compound; symmetry; system; measured; theory; remark; result
Ba2Ag5Sn3; Ibam; -; -; DFT (r2SCAN); -; "plasma frequency ωp 2.61 eV; root-mean-square Fermi velocity 4.00 ×10⁵ m/s; ρ0 × λ 31.4 ×10⁻¹⁶ Ω m²; lowest free-carrier plasma energy 2.48 eV; largest intraband plasma frequency 2.81 eV; best-axis ρλ 26.9 ×10⁻¹⁶ Ω m²"
Ni(001)/C49-type HfSi2(111) interface; -; -; -; r2SCAN+rVV10; this method failed its lab check; "ideal work of separation 4.62 J/m2; effective work of adhesion min(W_sep, 2γ_metal) 4.62 J/m2; wetting angle 54 °"
C6H18Cl2MnN18O4; P3; -; -; r2SCAN+rVV10; -; "mean Mn Bader volume 10.8 Å3; mean C Bader volume 6.4 Å3; mean O Bader volume 15.9 Å3; mean N Bader volume 13.1 Å3; mean H Bader volume 3.8 Å3; mean Cl Bader volume 19.1 Å3"
monoclinic ordered Cd0.5Zn0.5S2; P2_1/c; (10-2) face; -; DFT (r2SCAN); -; E_surf 0.40 J/m2
monoclinic Au3SnP7; P2_1/m; -; -; HSE06 with spin–orbit coupling; -; "largest principal value of the undoped σ/τ tensor at 300 K 0.00040 ×10¹⁸ per Ω m s; largest principal value of the undoped σ/τ tensor at 600 K 0.099 ×10¹⁸ per Ω m s; largest principal value of the undoped σ/τ tensor at 900 K 0.77 ×10¹⁸ per Ω m s; undoped conductivity-to-relaxation-time ratio in the second most conductive principal direction at 300 K 0.00039 ×10¹⁸ per Ω m s; undoped conductivity-to-relaxation-time ratio in the second most conductive principal direction at 600 K 0.094 ×10¹⁸ per Ω m s; undoped conductivity-to-relaxation-time ratio in the second most conductive principal direction at 900 K 0.70 ×10¹⁸ per Ω m s"
chalcopyrite MgGeP2; -; -; -; DFT (r2SCAN); -; "average Mg Bader charge 1.62 e; average Ge Bader charge 0.78 e; average P Bader charge -1.20 e"
triclinic Cu(NO3)2; P-1; -; Cu(NO3)2 (phase not stated): formation enthalpy = -73.4 kcal/mol (298 K); r2SCAN+U+rVV10; -; enthalpy of formation -0.45 eV per atom
Ni2InS3; P-3m1; -; -; DFT (r2SCAN); -; N(EF) 0.22 per eV per atom